First-principles data

Task: estimate the PBEsol result for Ti2MoCo6Al3 (P4/mmm).
Answer: lattice constant a 2.829 Å, lattice constant c 17.91 Å, density 7.255 g/cm³ and mean distance to the nearest neighbour 2.473 Å

Task: estimate the r2SCAN result for Hf2NbMo3 (R-3m).
Answer: lattice constant a 5.351 Å, lattice constant c 13.33 Å, density 11.12 g/cm³, mean distance to the nearest neighbour 2.836 Å, shortest distance from Nb to its first shell of neighbours 2.706 Å and longest distance from Nb to its first shell of neighbours 2.706 Å

Q: What does HSE06 give for SnIr₃Ti₃Li₃Si₂ (Imm2) (+0.75% biaxial strain in the (100) plane)?
A: The lattice constant a is 4.241 Å, the lattice constant b is 12.90 Å, the lattice constant c is 6.112 Å, the density is 9.101 g/cm³, the mean distance to the nearest neighbour is 2.550 Å and the shortest distance from Si to its first shell of neighbours is 2.566 Å.

Q: What does r²SCAN+D4 give for M-type hexaferrite BaFe₁₂O₁₉?
A: The lattice constant a is 5.862 Å and the lattice constant c is 23.091 Å.
Experimentally, BaFe12O19 (P63/mmc) has a = 5.88, c = 23.2 Å (magnetoplumbite, M-type).

Task: estimate the r²SCAN+D3(BJ) result for ZnS₂C₂Se₆F₆ (R3̄) (at 2 GPa).
Answer: lattice constant a 5.977 Å, lattice constant c 29.18 Å, density 4.090 g/cm³, mean distance to the nearest neighbour 1.895 Å, shortest distance from S to its first shell of neighbours 1.829 Å and longest distance from S to its first shell of neighbours 1.829 Å

Task: estimate the LAK result for europium oxysulfate (Eu₂O₂(SO₄)) (C2/c).
Answer: lattice constant a 13.964 Å, lattice constant b 4.211 Å, lattice constant c 8.182 Å and cell angle β 107.46 degrees

Q: What does r2SCAN give for magnesium lanthanum silicide (MgLa₂Si₂) (P4/mbm)?
A: The lattice constant a is 7.539 Å and the lattice constant c is 4.495 Å.

Task: estimate the r2SCAN result for ordered Ga₀.₄Al₀.₆P (I4̄m2).
Answer: lattice constant a 3.867 Å and lattice constant c 27.34 Å

Task: estimate the r2SCAN result for ordered Sc₂Cd₀.₅Zn₀.₅Cu (R3̄m) (+0.75% biaxial strain in the (0001) plane).
Answer: lattice constant a 4.754 Å, lattice constant c 23.05 Å, density 5.354 g/cm³, mean distance to the nearest neighbour 2.823 Å, shortest distance from Cd to its first shell of neighbours 2.940 Å and longest distance from Cd to its first shell of neighbours 3.329 Å

Q: What does PBEsol give for Sn substituting for Ga in chalcopyrite CuGaTe2 (I-42d) (under +2% of biaxial strain in the (001) plane, 25% Sn)?
A: The lattice constant a is 6.104 Å, the lattice constant c is 12.05 Å, the mean distance from the doped site to its 4 nearest neighbours is 2.901 Å and the change in volume per atom is 3.116 %.

Task: estimate the r2SCAN result for rubidium yttrium scandium selenide (Rb₂YScSe₄) (P2/m) (-1.2% uniaxial strain along [001]).
Answer: lattice constant a 7.168 Å, lattice constant b 4.131 Å, lattice constant c 8.170 Å, density 4.443 g/cm³, mean distance to the nearest neighbour 2.934 Å and shortest distance from Sc to its first shell of neighbours 2.763 Å

Q: What does r2SCAN give for Ga-site Si (site 1 of 3) in Al₄Ga₃P₆As (Cm) (1 in 9)?
A: The lattice constant a is 16.79 Å, the lattice constant b is 3.898 Å, the lattice constant c is 9.492 Å, the mean distance from the doped site to its 4 nearest neighbours is 2.289 Å and the change in volume per atom is -0.692 %.